First-principles data

Compound; Space group; Functional; Result
ScBN2; P-62m, no. 189; LDA; "cell volume 121.6 Å³; number of atoms in the cell 12"
La2Ni7AlGe2; P2/m; PBE; cell volume (12 atoms) 184.1 Å³